Calculated properties

[r²SCAN+rVV10] dicopper selenide (Cu2Se) (space group Pca2_1): unit cell volume (24 atoms) = 390.5 Å³
[r²SCAN+rVV10] Na3Pr2TbTe6 (space group C2/m): unit cell volume = 782.6 Å³, number of atoms in the cell = 24, volume per atom = 32.61 Å³
[revPBE] strontium acetylide-I: unit cell volume (6 atoms) = 119.6 Å³
[PBEsol] B27 titanium monosilicide: unit cell volume = 116.0 Å³, number of atoms in the cell = 8
[PBEsol] SnGe (space group P3m1): unit cell volume = 172.1 Å³, number of formula units Z = 3, volume per atom = 28.69 Å³
[PBEsol] Ti2WCr3 (space group P4/mmm): unit cell volume = 80.55 Å³, number of atoms in the cell = 6
[PBEsol] Ta2RuAl3 (space group P6_3/mmc): unit cell volume (12 atoms) = 181.4 Å³
[PBEsol] SiGe (space group Iba2): unit cell volume = 310.2 Å³, number of formula units Z = 8